Simulation summary

At the DFT (r2SCAN) level, orthorhombic AuSc3Si3 in Pnma, #62 shows a resistivity–mean free path product along the worst axis of 54.7 ×10⁻¹⁶ Ω m².
At the G₀W₀@HSE06 level, zinc-blende GaAs in F-43m (on the r2SCAN structure) shows a computed band gap E_g of 1.7 eV. Experimentally, it has a band gap of 1.35 eV (ZnS type, 298 K).
According to HSEsol, ZrIrCuAl in F-43m has a density of states within about 0.2 eV of the Fermi energy of 0.577 states/eV per atom and a mean Fermi speed of 4.314 10⁵ m/s.
At the r2SCAN+rVV10 level, orthorhombic ZrGaBa2Te5 in Cmc2_1, #36 shows an incompressibility of 34 GPa.
According to r2SCAN and r2SCAN+rVV10, trigonal Zn2TeSe in P3m1, #156 has a highest polar longitudinal optical phonon frequency of 239 1/cm.
According to r2SCAN's bands fitted to HSE06's (with spin-orbit coupling), rhombohedral ZnHgSeS in R3m, #160 has an E_CBM − E_VBM of the bands used (HSE06+SOC) of 1.14 eV.
According to DFT (r2SCAN), orthorhombic CuPtTi in Cmcm, #63 has a volume of 14 Å3/atom.
At the DFT (r2SCAN) level, trigonal NpTmBaO6 in P-31c, #163 shows a ΔE(VB1–VB2) of 0.02 eV.
At the r2SCAN+U+rVV10 level, cubic perovskite cesium manganese chloride shows a distance to the convex hull of 0.0 meV/atom and a density ρ of 3.70 g cm⁻³. Measurements on CsMnCl3 (CsMnCl3 I (rhombohedral, 9-layer), R-3m) find a density of 3.48 g/cm³ (immersion).
According to r2SCAN+rVV10, AuSnSe4 in C2/m has a D(E_F) with spin-orbit interaction of 0.29 per eV per atom.
At the DFT (r2SCAN) level, monoclinic Rh2La6N in P2_1/c, #14 shows a Bader volume averaged over La sites of 28.0 Å3, a Bader volume averaged over Rh sites of 32.9 Å3 and a Bader volume averaged over N sites of 15.1 Å3.
According to DFT (r2SCAN), monoclinic Al4Ag2La3 in C2/m, #12 has a plasma energy of 2.41 eV, a v_F,rms of 3.03 ×10⁵ m/s, a bulk resistivity × electron mean free path of 27.4 ×10⁻¹⁶ Ω m², a smallest intraband plasma frequency of 2.20 eV, a Drude plasma energy (maximum over directions) of 2.54 eV and a product of bulk resistivity and mean free path (ρ_0λ) along the optimal axis of 24.1 ×10⁻¹⁶ Ω m².
According to DFT (r2SCAN), Mg3RhIr2Sn3 in P-62m (remark: metallic, and in good metals electrons carry most of the heat) has an electron thermal conductivity k_e at 300 K (WF law) of 32 W/m-K, a bulk-to-shear modulus ratio of 2.48, a longitudinal speed of sound of 4.38 km s⁻¹, a S-wave velocity V_S of 2.24 km s⁻¹, a mean sound velocity v_m of 2.51 km s⁻¹, a θ_D of 286 K and a minimum phonon thermal conductivity of 0.72 W/m-K.
According to DFT (r2SCAN), a (1 0 1) slab of tetragonal CuSrSeF in P4/nmm, #129 (outermost layer Sr, subsurface CuF) has an outward relaxation of surface Sr atoms relative to the slab center of -0.21 Å.
According to r2SCAN+rVV10, monoclinic VCeCsS4 in P2_1/m, #11 has an electron DOS mass m_de of 12 m₀, an effective DOS N_c (T = 300 K) of 1e+21 cm^-3, an energy separation to the next conduction band of the same spin of 0.00 eV, an absolute energy difference between the majority- and minority-spin conduction band edges of 0.64 eV, a m_h* of 1.9 m₀ and a hole DOS effective mass of 5.5 m₀.
At the DFT (r2SCAN) level, triclinic Zn7Ba2F18 in P-1, #2 shows a band gap pressure coefficient of 36.4 meV/GPa, a computed band gap volume deformation potential of -2.86 eV, a computed direct band gap deformation potential ∂E_g,dir/∂ln V of -2.68 eV and a bulk modulus (K) of 78.6 GPa.